DFT-PBEsol gives orthorhombic Sn4SPoTe2 in Fmm2 a cell volume of 981.2 Å³ and a number of formula units Z of 4. PBEsol+D3(BJ) predicts that tetragonal SnGeO4 in I-4m2 has a cell volume of 143.8 Å³, a number of formula units Z of 2 and a volume per atom of 11.98 Å³. r2SCAN+D3(BJ)-ATM gives monoclinic Ba2N2Te in C2/m a cell volume of 275.8 Å³ and a number of formula units Z of 2. DFT-PBEsol predicts that tetragonal CsAgC2 in P4/mmm has a cell volume (4 atoms) of 118.0 Å³. DFT-PBEsol predicts that PtGe3Se3Te in P4/mmm has a cell volume (8 atoms) of 167.2 Å³. PET-OMat-S (machine-learned potential) predicts that LuPb in I41/amd has a cell volume of 217.1 Å³, a number of atoms in the cell of 8 and a volume per atom of 27.14 Å³. r2SCAN+rVV10 gives RbAuBr3Cl in P21 a cell volume (12 atoms) of 373.9 Å³. SevenNet-0 (machine-learned potential) gives AlSb in F-43m a cell volume (8 atoms) of 241.9 Å³. DFT (r2SCAN) predicts that hexagonal FeNbMoO7 in P6_3 has a cell volume of 390.6 Å³ and a number of formula units Z of 2. DFT (r2SCAN) gives hexagonal Mg6PtGa2 in P-62m a cell volume of 171.6 Å³ and a number of formula units Z of 1. DFT (r2SCAN) predicts that Pr2YPt2 in R-3 has a cell volume (hexagonal axes, 45 atoms) of 1176 Å³. DFT (r2SCAN) gives orthorhombic ReP3 in Pnma a cell volume of 248.0 Å³ and a number of formula units Z of 4. hybrid DFT (HSE06) predicts that Cs3As in P63cm has a cell volume of 1173 Å³ and a number of formula units Z of 6. MACE-MPA-0 (machine-learned potential) predicts that monoclinic Cd4Sn2S3Se3 in Cm has a cell volume of 568.4 Å³, a number of formula units Z of 2 and a volume per atom of 23.68 Å³. MACE-MPA-0 (machine-learned potential) predicts that tetragonal SrGaN in P4/nmm has a cell volume (6 atoms) of 115.8 Å³ and a volume per atom of 19.29 Å³. DFT (r2SCAN) predicts that trigonal Pt9AlGa2 in P-3m1 has a cell volume (Z = 1) of 178.2 Å³.